Calculated properties

The (100) surface of Sc4Ge2O (I4/mmm) (d_slab = 10.3 Å) was studied in DFT-r2SCAN, where its surface energy equals 1.3 J/m².

Within DFT-r2SCAN, Li3Mg2PdO6 (C2/m) is found to have a calculated whole band gap of the insulating spin of 2.49 eV.

Pt2CuAu (R-3m) was studied in DFT-r2SCAN (remark: metallic, and in good metals electrons carry most of the heat), where its bulk over shear modulus equals 3.69, its longitudinal sound speed equals 3.99 km/s, its transverse sound speed equals 1.78 km/s, its mean sound speed equals 2.01 km/s, its Debye temperature equals 243 K and its minimum lattice thermal conductivity equals 0.69 W/(m K).

La6PdZn (I4/mmm) was studied in DFT-r2SCAN, where its resistivity times mean free path along worst axis equals 88.9 ×10⁻¹⁶ Ω m².

Within DFT-r2SCAN, the (Li_Ga–F_i) defect complex in wurtzite GaN (remark: Li_Ga–F_i(0) can rearrange into a lower defect; Li_Ga–F_i can rearrange into a lower defect) is found to have a transition level above valence band (0/-1) of 0.53 eV.

Within DFT-r2SCAN, NbV3Mo2Si4 (Amm2) is found to have a density of 6.554 g/cm³, a mean distance to the nearest neighbour of 2.446 Å, a lattice constant a of 3.324 Å, a lattice constant b of 9.087 Å, a lattice constant c of 9.227 Å and a mean distance from Nb to its 6 nearest neighbours of 2.597 Å.

Within DFT-r2SCAN, beta-Ca3N2 is found to have a density of 2.72 g/cm³, an energy above competing phases of 17 meV/atom and a cohesive energy of 4.10 eV/atom. In the lab, Ca3N2 (cubic, Ia-3) shows a density of 2.54 g/cm³.

ZnGeO3 ilmenite (shear strain of +2.25% between the [0001] and [1-100] directions) was studied in DFT-PBEsol (remark: doubtful), where its hole mass (harmonic mean over directions) equals 2.101 m_e.

LaMo3(BO3)4 (R32) was studied in r2SCAN+U, where its rms displacement at 298 K (O, c) equals 0.117 Å and its rms displacement at 298 K (O, perpendicular to c) equals 0.094 Å.

Within DFT-HSE06, CaSrPBr (R3m) is found to have a calculated smallest direct gap of 2.591 eV.

Within HSE06 + SOC, electrons in MgB2C2 (Cmce) is found to have a Seebeck coefficient at 900 K (doping 1e+18 per cm³) of -728 μV/K, a Seebeck coefficient at 900 K (doping 1e+19 per cm³) of -530 μV/K, a Seebeck coefficient at 900 K (doping 1e+20 per cm³) of -335 μV/K and a Seebeck coefficient at 900 K (doping 1e+21 per cm³) of -160 μV/K.

Ti6In2Si (P-62m) was studied in DFT-r2SCAN, where its plasma frequency equals 1.69 eV, its rms Fermi velocity equals 1.70 ×10⁵ m/s, its resistivity times mean free path equals 31.9 ×10⁻¹⁶ Ω m², its lowest plasma frequency equals 1.28 eV, its highest plasma frequency equals 2.29 eV and its resistivity times mean free path along best axis equals 18.4 ×10⁻¹⁶ Ω m².

Within DFT-r2SCAN, Y4Ir3Ga (Pmm2) is found to have a formation energy of -0.8 eV per atom.

Within DFT-r2SCAN, Ca2MgMoO6 (C2/m) is found to have a nearest neighbours (Mo–O) of 1.91 Å, a nearest neighbours (Mg–O) of 2.04 Å and a nearest neighbours (Ca–O) of 2.31 Å.

LiMg6ScO8 (P4/mmm) was studied in r2SCAN shifted to the HSE06 gap, where its refractive index at long wavelengths equals 1.74, its electronic permittivity equals 3.04, its refractive index at 589 nm equals 1.76, its birefringence at long wavelengths equals 0.010, its birefringence at 589 nm equals 0.012 and its Abbe number equals 58.

Within r2SCAN+U, Ca2FeTaO6 (P21/c) is found to have an elastic constant (C46) of 2.7 GPa.

La2Si3O9 (P6_3/m) was studied in r2SCAN0, where its static dielectric constant equals 8.

Within DFT-PBEsol, In4AuSbAs4 (Imm2) is found to have a volume of 28 Å³ per atom.

CB electrons in SrZn2P2 (P-3m1) was studied in HSE06 + SOC, where its highest power factor over relaxation time (300 K) equals 17 ×10¹⁰ W/(m K² s), its highest power factor over relaxation time (600 K) equals 51 ×10¹⁰ W/(m K² s) and its highest power factor over relaxation time (900 K) equals 90 ×10¹⁰ W/(m K² s).

Hg7O3Cl2 (Pbcm) was studied in DFT-r2SCAN, where its mean electron effective mass equals 0.46 electron masses.

Within DFT-r2SCAN, CaMgB2O5 (P2_1/c) is found to have an energy above hull of 0.0 meV/atom, a cohesive energy of 6.34 eV/atom and a density of 3.01 g/cm³.

PbCdOF2 (Cmcm) was studied in r2SCAN+rVV10, where its mean Bader basin volume (Pb) equals 20.8 Å³, its mean Bader basin volume (Cd) equals 14.8 Å³, its mean Bader basin volume (O) equals 14.3 Å³ and its mean Bader basin volume (F) equals 13.6 Å³.

Within GW (G0W0@r2SCAN), CS2 (P42/mnm) is found to have a calculated smallest direct gap of 6.099 eV.

Within DFT-r2SCAN, Cr3ZnN (P-4m2) is found to have a largest atomic moment of 2.52 μB, a magnetisation of 0.00 T, a size of the spin polarisation at Fermi level of 0.00 % and a lead of parallel spins over the best other order of -276 meV per magnetic atom.